First-principles data

Q: What does r2SCAN+rVV10 give for SmAgSe$_2$ (R-3m, rhombohedral) (remark: 4f moments left out)?
A: The net moment is 0.00 μB/formula unit.

Q: What does hybrid DFT (HSE06) give for AgIn$_3$P$_2$Te$_2$ (P-4m2, tetragonal)?
A: The total spin moment per formula unit is 0.00 μB.

Q: What does DFT (r2SCAN) give for La$_2$Be$_2$SiO$_7$ (P2$_1$, monoclinic)?
A: The magnetic moment per formula unit is 0.00 μB.

Task: estimate the r2SCAN+U result for Li$_5$Mn$_2$O$_8$ (Pm, monoclinic).
Answer: total magnetic moment per formula unit 3.0 μB

Task: estimate the DFT-PBEsol result for Mn$_2$IrGe (P4/mmm, tetragonal) (remark: other calculations of this phase find no net moment).
Answer: total spin moment 5.13 μB/formula unit

Q: What does DFT (r2SCAN) give for hafnium diarsenide (Pnnm, orthorhombic)?
A: The total spin moment is 0.00 μB/formula unit.

Task: estimate the vdW-DF-cx result for MgZr$_3$N$_2$Cl$_6$ (P3m1, trigonal).
Answer: magnetic moment 0.00 μB/formula unit

Q: What does DFT (r2SCAN) give for FeNi$_5$Al$_2$ (Cmmm, orthorhombic)?
A: The net magnetic moment is 4.17 μB per formula unit.

Task: estimate the AM05 result for Sn2Mn2Y (Fmmm) (remark: another spin order may be lower).
Answer: magnetic moment 7.02 μB/formula unit

Task: estimate the r2SCAN+rVV10 result for La$_2$TeBr$_2$ (R-3m, rhombohedral).
Answer: magnetic moment 0.00 μB/formula unit

Task: estimate the DFT (r2SCAN) result for Zr$_5$CrN$_6$ (C2/m, monoclinic) (remark: not the ground state).
Answer: magnetic moment 2.79 μB per formula unit

Task: estimate the hybrid DFT (HSE06) result for CdSiAsP (I2$_1$2$_1$2$_1$, orthorhombic).
Answer: total magnetic moment 0.00 μB per formula unit

Task: estimate the r2SCAN+rVV10 result for MgMnNi4Au2N2 (I4/mmm) (remark: not the ground state).
Answer: total spin moment 3.66 μB/formula unit

Q: What does DFT (r2SCAN) give for MgCo$_2$RhC (P4/mmm, tetragonal)?
A: The total magnetic moment per formula unit is 0.00 μB.

Task: estimate the DFT (r2SCAN) result for triclinic copper(II) tungstate.
Answer: net moment per formula unit 0.00 μB

Q: What does DFT-PBE give for BaLaAl (Cmcm)?
A: The total magnetic moment per formula unit is 0.00 μB.